Simulation summary

LaY5Al4 (space group P4/mmm) / DFT-HSE06 / calculated band gap 0.00 eV
triclinic C₃F₆ (space group P-1, no. 2), at p = 1 GPa / rVV10 / calculated band gap 4.73 eV
triclinic RbSeS₂ (space group P1, no. 1) / r2SCAN+rVV10 / calculated band gap 1.43 eV
WPd9Au2 (space group I4/mmm) / TPSS / calculated band gap 0.00 eV
hexagonal La₃GdCd₁₂ (space group P-6m2, no. 187) / HISS / calculated band gap 0.00 eV
tetragonal InSbO₄ (space group I4₁/amd, no. 141) / DFT-PBEsol / calculated band gap 0.71 eV
triclinic C₁₀H₁₈Cu₃N₄O₁₆P₄ (space group P-1, no. 2) / DFT-HSE06 / calculated band gap 3.73 eV
Tl3Mg2F7 (space group I4/mmm) / DFT-r2SCAN / calculated band gap 4.02 eV
Cs4SrCa3Br12 (space group Im-3m) / r2SCAN+rVV10 / calculated band gap 5.08 eV
(110) cubic RhPdZnGa surface (space group F-43m, no. 216), 17.0 Å thin film / vdW-DF3-opt1 / calculated band gap 0.00 eV
rhombohedral MgCd₆S₇ (space group R3m, no. 160), -0.75% equibiaxial strain in (0001) / DFT-HSE06 / calculated band gap 2.34 eV
orthorhombic Na₂PtO₃ (space group Fddd, no. 70) / DFT-HSE06 / calculated band gap 3.28 eV
Ca2Cu3Si (space group R-3m) / DFT-r2SCAN / calculated band gap 0.00 eV
monoclinic Pd₂Cu₂Sn (space group C2/m, no. 12), +3% equibiaxial strain in (001) / DFT-HSE06 / calculated band gap 0.00 eV
orthorhombic Sr₃Au₃Al₂ (space group Cmcm, no. 63) / DFT-r2SCAN / calculated band gap 0.00 eV
Sc5C (space group R-3m) / DFT-r2SCAN / calculated band gap 0.00 eV
cubic CeAc₂CrO₆ (space group Fm-3m, no. 225) / DFT-HSE06 / calculated band gap 0.96 eV
tetragonal Sr₂Mg₂GeSi (space group P4mm, no. 99) / DFT-HSE06 / calculated band gap 0.00 eV
monoclinic CuTe₂I (space group P2₁/c, no. 14) / DFT-HSE06 / calculated band gap 1.46 eV; vs lab value: optical gap 1.2 eV (single crystal, 298 K, spectral reflectance)
monoclinic Sb₂AsS₂ (space group C2/m, no. 12), start: r²SCAN / GW (G0W0 from r2SCAN) / calculated band gap 0.65 eV
trigonal Sr₃Sc₂TeO₉ (space group P-3m1, no. 164) / DFT-r2SCAN / calculated band gap 4.13 eV
triclinic Ag₂CdSnTe₃S (space group P1, no. 1) / DFT-HSE06 / calculated band gap 0.90 eV
CaMg6La (space group P-6m2) / DFT-HSE06 / calculated band gap 0.00 eV
HgSc2Se2Te2 (space group C2), on the lattice of HgGa2Se2Te2 / DD-r2SCANH / calculated band gap 1.89 eV